First-principles data

Fe₂Pt₃Pd₃ in P4mm, #99 / EAM (force field) / volume of the unit cell 111.1 Å³ / number of atoms in the cell 8
Ge₅Te₆ in R3̄m, #166 / HSE06+D3 / volume of the conventional unit cell (hexagonal axes, 33 atoms) 836.9 Å³
ScTiCo₄ in F4̄3m, #216 / MS1 / volume of the conventional unit cell (24 atoms) 297.3 Å³
Cd₂SeS in P4̄m2, #115 / revPBE / volume of the conventional unit cell 114.0 Å³ / number of formula units Z 1
Cu₆SeS₅ in P3m1, #156 / DFT-PBEsol / unit-cell volume 201.3 Å³ / number of formula units Z 1
Cs₂AgBiCl₆ double perovskite / r2SCAN+D3 / volume of the conventional unit cell (Z = 4) 1242 Å³
Hf4C3N in P4/mmm / DFT-PBEsol / volume of the conventional unit cell (8 atoms) 96.29 Å³
Ba₄AsTe₂Br in I4/mmm, #139 / MS-B86bl / conventional cell volume (Z = 2) 685.8 Å³